Computed values

We ran HSE06 on the (10-1) surface of CrO2F2 (P21/c) (ending in O over F, from the bulk band edges) and found that its surface electron affinity is 5.88 eV.
We ran r²SCAN on gamma-GdH<sub>3</sub>(0001) (terminated by 3 H over H, from the bulk band edges) and found that its surface electron affinity is 4.41 eV.
When DySI(013) (Pmmn) (terminated by I over Dy, I, S, S and Dy, from the bulk band edges) is calculated with HSE06 (remark: 4f levels left out), the surface electron affinity is 3.50 eV.
When the (11-1) facet of lanthanum tungsten oxide La<sub>2</sub>W<sub>3</sub>O<sub>12</sub> (C2/c) (terminated by a half layer of O over O, O, WO, a half layer of O and La, from the bulk band edges) is calculated with HSE06, the surface electron affinity is 4.21 eV.
We ran r²SCAN on the (110) facet of Rb<sub>2</sub>In<sub>3</sub> intermetallic (I4/mmm) (terminated by Rb over In, from the bulk band edges) and found that its surface electron affinity is 1.89 eV.
We ran r²SCAN-L on the (010) facet of barium calcium fluoride Ba<sub>2</sub>CaF<sub>6</sub> (Immm) (11.9 Å slab) and found that its surface electron affinity is 2.80 eV.
When the (11-1) facet of lutetium molybdenum oxide LuMoO<sub>4</sub> (C2/c) (terminated by a half layer of O over Mo, from the bulk band edges) is calculated with r²SCAN+U, the surface electron affinity is 5.80 eV.
We ran r²SCAN+rVV10 on a 2D slab of BSe (bilayer, 180° twist, Se on top of Se) and found that its electron affinity is 3.01 eV.
When Bi<sub>2</sub>InS<sub>4</sub>Cl(010) (C2/m) (5.8 Å slab) is calculated with r²SCAN+rVV10, the surface electron affinity is 4.27 eV.
We ran r²SCAN on a sheet of WS2 and found that its electron affinity is 3.99 eV.
We ran HSE06 on BaVOF<sub>4</sub>(010) (Fdd2) (terminated by F over OF, from the bulk band edges) and found that its surface electron affinity is 2.44 eV.
When InVO<sub>4</sub>-V(001) (terminated by O over O, from the bulk band edges) is calculated with HSE06, the surface electron affinity is 6.16 eV.
We ran r²SCAN on the (011) facet of barium ruthenium oxide BaRuO<sub>4</sub> (P2<sub>1</sub>/c) (terminated by O over O and BaRu, from the bulk band edges) and found that its surface electron affinity is 4.07 eV.
We ran HISS on the (010) facet of silver sulfide Ag<sub>2</sub>S<sub>3</sub> (Fdd2) (12.3 Å slab) and found that its surface electron affinity is 3.46 eV.
We ran HSE06 on the (001) surface of BiAsN (Cm) (ending in N over N, from the bulk band edges) and found that its surface electron affinity is 3.22 eV.
When the (011) surface of Y(SO4)(OH) (P21/c) (ending in O (out of SO) over O (out of YO), half a plane of H, Y (out of YO), 2 O, S (out of SO) and 2 O, from the bulk band edges) is calculated with r²SCAN, the surface electron affinity is 1.35 eV.